DFT results

Crystal  Space group  Functional  Remark  Result
sodium cyanate  #160  r2SCAN  -  cell volume (hexagonal axes) 167.2 Å³; number of formula units Z 3
D022 VAl3  I4/mmm  PBE  -  cell volume (8 atoms) 118.0 Å³; volume per atom 14.74 Å³
HgCd3S2Se2  P3m1  PBE+D4  -  cell volume (8 atoms) 219.4 Å³
intermetallic DyCoSn  #62  r2SCAN  -  cell volume 250.3 Å³; number of formula units Z 4
PrLuO3 perovskite  -  r2SCAN  -  cell volume 289.8 Å³; number of atoms in the cell 20
holmium platinum antimonide (HoPtSb)  #216  PET-OMat-S (machine-learned potential)  -  cell volume 286.6 Å³; number of atoms in the cell 12
PtFe6Ni7  P4/mmm  PET-OMat-S (machine-learned potential)  -  cell volume (14 atoms) 162.4 Å³
intermetallic Li3Cu  #221  PBEsol  -  cell volume 58.92 Å³; number of atoms in the cell 4
zirconium niobium nitride (Zr3Nb2N5)  #12  PBEsol  -  cell volume (Z = 2) 225.3 Å³
vanadium manganese silicide (VMnSi4)  #12  r2SCAN  -  cell volume (Z = 2) 143.2 Å³
orthorhombic potassium niobate  -  PBEsol  -  cell volume (10 atoms) 128.3 Å³
intermetallic PdCo  #166  PBEsol  not the ground state  cell volume (hexagonal axes, Z = 3) 76.45 Å³; volume per atom 12.74 Å³